With r2SCAN+rVV10, we obtain for amorphous Si0.78Y0.22O0.37N1.01 (remark: a learned potential made the glass) a vibrational entropy at 300 K of 1.55 k_B per atom and a zero point energy EZP of 100 meV per atom. With r2SCAN+rVV10, we obtain for amorphous Ge30As7Te28S35 (at.%) (remark: a learned potential made the glass) a vibrational entropy at 300 K of 4.55 k_B per atom and a zero point energy EZP of 32.2 meV per atom. Calculations on amorphous (SnO2)0.71(Ga2O3)0.183(WO3)0.107 with r2SCAN+rVV10 (remark: a learned potential made the glass) yield a vibrational entropy at 300 K of 2.33 k_B per atom and a zero point energy EZP of 70.6 meV per atom. Calculations on amorphous Ge31Sb7Te32Se30 (at.%) with r2SCAN+rVV10 (remark: a learned potential made the glass) yield a vibrational entropy at 300 K of 5.28 k_B per atom and a zero point energy EZP of 23.5 meV per atom. With r2SCAN+rVV10, we obtain for amorphous Zn49In35Ga16 oxide (remark: a learned potential made the glass) a vibrational entropy at 300 K of 2.71 k_B per atom and a zero point energy EZP of 60.3 meV per atom. With r2SCAN+rVV10, we obtain for amorphous Ge21Si18As27Se34 (at.%) (remark: a learned potential made the glass) a vibrational entropy at 300 K of 4.23 k_B per atom and a zero point energy EZP of 34.2 meV per atom. With r2SCAN+rVV10, we obtain for amorphous (Bi2O3)0.504(WO3)0.496 (remark: a learned potential made the glass; the cells have voids) a vibrational entropy at 300 K of 3.21 k_B per atom and a zero point energy EZP of 59.9 meV per atom.